crystal, space group, theory, result
Ba2PdZn7, P-4m2, r²SCAN, C_abs/V of a small sphere in water (400–700 nm) 24 μm²/μm³; C_abs/V of a small sphere in water (700–1350 nm) 4.1 μm²/μm³
BaAg2RuBr8, P-1, r2SCAN+rVV10, energy above hull (E_hull) 43 meV per atom; energy of cohesion 3.15 eV per atom; mass density 5.31 g/cm³
trigonal MgZn₅S₄Se₂, P3m1, LDA, theoretical bandgap 1.41 eV
Na2Sn(OH)6, R-3, r2SCAN+rVV10, magnitude of C_Q(H) 0.294 MHz; position of the highest-frequency peak in the hydrogen NQR spectrum 0.225 MHz